r2SCAN gives distorted-rutile NbO<sub>2</sub> [I4<sub>1</sub>/a] a strongest Raman line of 777 cm-1, a strongest Raman line percent of area of 15, a strongest Raman line efficiency of 40000 ×10⁻⁹ per cm per sr, a total Raman efficiency of 260000 ×10⁻⁹ per cm per sr and a mean electronic permittivity of 9.74. Measurements on NbO2 (I41/a) find an electronic permittivity of 7.2 (low-temperature phase (distorted rutile), in the basal plane, 298 K, IR reflectance oscillator fit).
r²SCAN+rVV10 and r²SCAN predicts that As2Se2S [C2/m] has a strongest Raman line of 50 cm-1, a strongest Raman line percent of area of 30, a strongest Raman line efficiency of 88000 ×10⁻⁹ per cm per sr, a total Raman efficiency of 290000 ×10⁻⁹ per cm per sr and a mean electronic permittivity of 14.41.